r²SCAN+rVV10 run on 1T-SiTe2 in P-3m1 finished: lowest q = 0 optical phonon frequency ν_opt (minus sign if imaginary) = 82.60 cm⁻¹
PET-OMAD-S (machine-learned potential) run on Ba₅Ga₅Ge in P6̄m2 finished: lowest q = 0 optical phonon frequency ν_opt (minus sign if imaginary) = 42.53 cm⁻¹
r²SCAN run on ZnTiO₃ (zinc metatitanate) in P1̄, +2% biaxial strain in the (001) plane finished: lowest q = 0 optical phonon frequency ν_opt (minus sign if imaginary) = 68.97 cm⁻¹, mean high-frequency relative permittivity = 3.727, mean long-wavelength refractive index = 1.931
r²SCAN+D3(BJ) run on ZrSe₃ (zirconium triselenide) in P2₁/m, +1.5% biaxial strain in the (001) plane finished: lowest q = 0 optical phonon frequency ν_opt (minus sign if imaginary) = 49.74 cm⁻¹